1. PSe [C2/m, no. 12]: r2SCAN+rVV10 shifted to the HSE06 gap long-wavelength refractive index 2.66, optical permittivity ε_opt 7.08, index of refraction at 589 nm 2.94, long-wavelength birefringence 0.675, birefringence value (Δn) at λ = 589 nm 0.767, photon energy at which the direct absorption coefficient reaches 1 μm⁻¹ 2.31 eV
2. CdBe4Te5 [I-4m2, no. 119]: r2SCAN and r2SCAN+rVV10 total (electronic + ionic) dielectric constant 9.0
3. MgBeSn2P4 [I-4, no. 82], Sb on the Sn site (SbSn), site 2b at 0 0 0.5: r2SCAN with HSE06 band edges (1+/0) donor level above the valence band 1.51 eV, (1+/0) donor level below the conduction band 0.37 eV
4. EuAl3(BO3)4 [C2, no. 5], at 300 K: r²SCAN frequency at 50% cumulative lattice thermal conductivity 145 1/cm, frequency at 90% cumulative lattice thermal conductivity 342 1/cm